Computed values

Crystal & Space group & System & Theory & Result \\
\hline
CaPd3Al2 & P6/mmm & - & r2SCAN & n(Pd 4d) per atom summed over filled states 9.4; band center ε_4d − E$_F$ of occupied Pd states -3.60 eV; n(Al 3p) per atom summed over filled states 2.3; band center ε_3p − E$_F$ of occupied Al states -3.27 eV \\
Ta3NbHf2C6 & P3m1 & on the lattice of Ta3NbTi2C6 & HSE06 & mean density of states in a window of roughly ±0.4 eV centred on E$_F$ 0.220 states/eV per atom \\
Na$_6$RbSbO$_6$ & R-3m & - & r2SCAN & electron density-of-states effective mass 0.35 m₀; effective density of states at the conduction band edge at 300 K 5.3e+18 per cm³; energy separation between the two lowest conduction bands 3.56 eV; hole effective mass 8.9 m₀; m$_{dh}$* 7.2 m₀; effective density of states at the valence band edge at 300 K 4.9e+20 per cm³ \\
CoBe$_3$S$_4$ & Pmn2$_1$ & - & r2SCAN & volume per atom 15.5 Å3/atom \\